Calculated properties

* 1T-germanium disulfide: DFT (LDA) unit cell volume (3 atoms) 55.73 Å³